formula & space group & method & result \\
\hline
CaPdH4 & Immm, orthorhombic & PBEsol & volume of the unit cell (12 atoms) 123.8 Å³; volume per atom 10.31 Å³ \\
K2Hf4Ta2N9 & C2/m, monoclinic & r²SCAN+rVV10 & unit cell volume (Z = 2) 481.8 Å³; volume per atom 14.17 Å³ \\
KLaSn2O6 & P4/mmm, tetragonal & r²SCAN+rVV10 & unit cell volume (Z = 1) 132.7 Å³ \\
KTlTe2 & I4/mcm & r2SCAN & unit cell volume 571.5 Å³; number of formula units Z 4 \\
NbMnNiGa & F-43m, cubic & r2SCAN & unit cell volume (Z = 4) 210.1 Å³ \\
CuTiSbS4 & P3m1 & r²SCAN+rVV10 & unit cell volume 138.8 Å³; number of atoms in the cell 7 \\
MgZnTe2 & P-4m2, tetragonal & MACE-MPA-0 (machine-learned potential) & volume of the conventional unit cell 256.9 Å³; number of formula units Z 2 \\
MgZrAg & P4/nmm, tetragonal & PBEsol & volume of the unit cell (Z = 2) 119.6 Å³; volume per atom 19.93 Å³ \\
C5H8NO3PSe & P21/c & r²SCAN+D3(BJ) & conventional cell volume (76 atoms) 792.9 Å³ \\
SrPbLaFeO6 & P21, monoclinic & r²SCAN+U & conventional cell volume (Z = 2) 269.8 Å³ \\
KZnSb & P-6m2, hexagonal & HSE06 & conventional cell volume 96.61 Å³; number of atoms in the cell 3; volume per atom 32.20 Å³ \\
zinc-blende Ge0.5Si0.5 & F-43m, cubic & r2SCAN & volume of the unit cell 170.5 Å³; number of atoms in the cell 8 \\